compound, space group, case, method, remark, result
TbSnO3Cl, C2/m, (001) surface, r2SCAN, -, γ_surf 0.45 J/m²
B2Cu2KS6Sc, P-3, -, HSE06, -, static dielectric constant ε_0 8.0
Ba2Cu2Cd2S5, C2/m, -, r2SCAN, -, ratio of bulk to shear moduli (K/G) 2.11; v_l 3.97 km s⁻¹; transverse sound velocity 2.14 km s⁻¹; average sound velocity 2.39 km s⁻¹; θ_D 249 K; minimum lattice contribution to the thermal conductivity 0.56 W/mK
AuCuY2, Amm2, -, r2SCAN, -, EPC constant λ 0.432; mean free path l_e of conduction electrons at 300 K 4.895 nm
Zr2CO, R-3m, +1% uniaxial strain along [0001], PBEsol, -, ρ_ph(300 K) in the ab plane 11.83 uOhm cm; phonon resistivity ρ_ph parallel to c at T = 300 K 33.01 uOhm cm; EPC constant λ 0.448; mean free path l_e of conduction electrons at 300 K 8.014 nm
Rh6Zn5Zr, Cmmm, -, r2SCAN, -, average Zr Bader charge 1.72 e; average Rh Bader charge -0.63 e; average Zn Bader charge 0.41 e
Ba3Hf2O5S2, I4/mmm, temp. 600 K, r2SCAN, -, "lattice contribution to the thermal conductivity 2.4 W/mK; isotopically pure lattice thermal conductivity 2.4 W/mK; lattice contribution to the thermal conductivity with 100 nm grains 2.0 W/mK; lattice thermal diffusivity 1.1 mm²/s; ρc_v 2.18 MJ/(m³ K); anharmonic linewidth/frequency (heat-capacity-weighted, %) 4.6"
Pd2ZnAl, Fm-3m, -, r2SCAN, -, unscreened free-electron (Drude) plasma energy 8.35 eV; lowest plasmon excitation energy 15.58 eV; plasmonic FOM (−Re ε/Im ε) at 633 nm 2.8; solar absorptance of an opaque sample 23 %; fraction of daylight transmitted by a 10-nm-thick film 61 %; average interband contribution to Im(ε) in the 800–2500 nm range 2.4
Ca2NiTeO6, P21/c, -, r²SCAN+U and HSE06, -, frequency of the highest polar LO mode 744 cm-1
ZnAlON, Pmc21, -, HSE06, -, computed smallest valence-to-conduction band separation at the same k-point 3.88 eV; computed E_gap with SO coupling 3.44 eV
monoclinic zirconium dioxide, -, Ca–F defect pair (Ca_Zr–F_i), HSE06, Ca_Zr–F_i can rearrange into a lower defect, metastable (2−/3−) CTL above the VBM 1.83 eV; metastable (2−/3−) CTL below the CBM 3.37 eV
GaInS4Zn, I-4, -, r2SCAN, -, VBM-referenced center of mass of the occupied Ga 4s partial DOS -7.36 eV; number of electrons in occupied 4p states per Ga atom 1.7; number of electrons in occupied 3p states per S atom 4.8; VBM-referenced center of mass of the occupied S 3p partial DOS -2.09 eV